DFT results

- Y4Ga2Te [I-42d]: DFT (r2SCAN) solar absorptance of an opaque sample 50 %, daylight transmission at 10 nm thickness 37 %, width of the energy range where the principal components of Re ε differ in sign 0.00 eV, mean imaginary dielectric constant ε₂ due to interband transitions at wavelengths of 800 to 2500 nm 33
- La2YSb3 [P-3m1]: r²SCAN+rVV10 solar absorptance of an opaque sample 61 %, daylight transmission at 10 nm thickness 37 %, width of the energy range where the principal components of Re ε differ in sign 0.00 eV, mean imaginary dielectric constant ε₂ due to interband transitions at wavelengths of 800 to 2500 nm 10
- MgZrPd2Bi2 [I-42d]: DFT (r2SCAN) solar absorptance of an opaque sample 51 %, daylight transmission at 10 nm thickness 21 %, width of the energy range where the principal components of Re ε differ in sign 0.00 eV, mean imaginary dielectric constant ε₂ due to interband transitions at wavelengths of 800 to 2500 nm 14
- MoIrP [Pnma]: DFT (r2SCAN) solar absorptance of an opaque sample 44 %, daylight transmission at 10 nm thickness 15 %, width of the energy range where the principal components of Re ε differ in sign 0.00 eV, mean imaginary dielectric constant ε₂ due to interband transitions at wavelengths of 800 to 2500 nm 24